Compound; Space group; Theory; Result
monoclinic Sn2Hg2Sb3P; C2; r2SCAN+rVV10; "unit-cell volume 507.5 Å³; number of formula units Z 2"
orthorhombic bismuth oxysulphide (Bi2O2S); Pnnm; r2SCAN+rVV10; "unit-cell volume 176.0 Å³; number of formula units Z 2; volume per atom 17.60 Å³"
monoclinic IrSn2NaS6; C2/m; DFT (PBE); "unit-cell volume 499.0 Å³; number of formula units Z 2"
Sr2Cu2O5; Pbam; HSE06 hybrid DFT; "unit-cell volume (18 atoms) 222.1 Å³; volume per atom 12.34 Å³"
Ti2FeRu3Rh2B2; P2/m; r2SCAN meta-GGA; "unit-cell volume 248.6 Å³; number of atoms in the cell 20"
tetragonal NbSnPb2O6; P4/mmm; AM05; "unit-cell volume 139.0 Å³; number of atoms in the cell 10; volume per atom 13.90 Å³"
TlCaPuBr6; P-31c; r2SCAN+U; unit-cell volume (Z = 2) 688.0 Å³
orthorhombic Al3InAsP3; Amm2; DFT (PBEsol); unit-cell volume (16 atoms) 354.7 Å³
MgAl2Se4; Fd-3m; HSEsol; "unit-cell volume (Z = 8) 1216 Å³; volume per atom 21.72 Å³"
tetragonal PbPt6Ta; P4/mmm; PET-MAD-S 1.6 (machine-learned potential); unit-cell volume (8 atoms) 132.6 Å³
Pt2SSe2Te; P3m1; PBE+D3(BJ); "unit-cell volume 120.4 Å³; number of formula units Z 1"
cubic GaPdTiLi; F-43m; PET-OMAD-S (machine-learned potential); "unit-cell volume 223.8 Å³; number of atoms in the cell 16"